Computed values

| crystal | symmetry | experiment | functional | calculated band gap [eV] |
|---|---|---|---|---|
| Sn2SiS4 | P21, #4 | Sn2SiS4 (monoclinic, P21/c): band gap 2.0 eV | HSE06 with spin-orbit coupling | 2.2 |